First-principles data

Calculations on ThRh$_6$SnAs$_3$ in P-6m2 with DFT (r2SCAN) yield a net magnetic moment of 0.00 μB per formula unit.

Calculations on Ba$_3$InTc$_2$O$_9$ in P6$_3$/mmc with DFT (r2SCAN) yield a total spin moment of 0.00 μB per formula unit.